Calculated properties

* intermetallic LaMg<sub>6</sub>Ni<sub>6</sub> (Immm): r2SCAN meta-GGA La 5d projected DOS at the Fermi level (states/eV per La atom) 0.68, La 4f projected DOS at the Fermi level (states/eV per La atom) 0.070, Ni 3d projected DOS at the Fermi level (states/eV per Ni atom) 0.48
* Fe7Al12 (P-1): r2SCAN meta-GGA Fe 3d projected DOS at the Fermi level (states/eV per Fe atom) 0.73, Al 3p projected DOS at the Fermi level (states/eV per Al atom) 0.12